Q: What does r2SCAN give for AgNaPdSe2 in Cmc2_1, #36?
A: The unit-cell volume (20 atoms) is 418.0 Å³.

Task: estimate the PBEsol result for Mo3W5 in Cmmm, #65.
Answer: unit-cell volume 248.8 Å³, number of formula units Z 2 and volume per atom 15.55 Å³

Q: What does PET-OMAD-S (machine-learned potential) give for B2 LuMg in Pm-3m?
A: The unit-cell volume is 49.17 Å³ and the number of formula units Z is 1.

Q: What does PBEsol give for Cs3RbS2 in P-4m2, #115?
A: The unit-cell volume is 249.6 Å³ and the number of formula units Z is 1.

Task: estimate the BEEF-vdW result for SSiZr in P4/nmm, #129.
Answer: unit-cell volume (Z = 2) 103.3 Å³

Q: What does r2SCAN give for Co6Ga6Mg in Immm, #71?
A: The unit-cell volume (26 atoms) is 347.6 Å³.

Q: What does r2SCAN give for C9Mo4Ti3W2 in R-3m, #166?
A: The unit-cell volume (hexagonal axes) is 550.8 Å³ and the number of atoms in the cell is 54.

Q: What does PBEsol give for HfRh2Sb2Zr in R3m, #160?
A: The unit-cell volume (hexagonal axes) is 365.1 Å³, the number of atoms in the cell is 18 and the volume per atom is 20.28 Å³.